With r2SCAN+rVV10, we obtain for glassy 58SiO2·26BaO·16ZrO2 (remark: a learned potential made the glass) an electronic dielectric constant of 2.82 and a static dielectric constant of 9.46.
With r2SCAN+rVV10, we obtain for glassy Ge10Se76S14 (remark: a learned potential made the glass) an electronic dielectric constant of 6.66 and a static dielectric constant of 8.14.